Computed values

Calculations on TiRb2Br4Cl2 in I4/mmm, no. 139 with r2SCAN yield a cell volume per atom of 31.1 Å³ per atom. Calculations on Ta2MoC3 in P63/mmc with r2SCAN yield a cell volume per atom of 10.8 Å³ per atom.